First-principles data

BaPd5Ge2 (Immm, orthorhombic) by r²SCAN → volume per atom 18.6 Å3/atom
Sr2Pa2O5Se2 (I4/mmm, tetragonal) by r²SCAN → Sr-site V_zz 4.32 ×10²¹ V/m², EFG asymmetry parameter η at the Sr site 0.00, absolute value of the nuclear quadrupole coupling constant of strontium 31.9 MHz, maximum strontium nuclear quadrupole resonance (NQR) frequency 5.31 MHz, Pa-site V_zz 22.2 ×10²¹ V/m², EFG asymmetry parameter η at the Pa site 0.00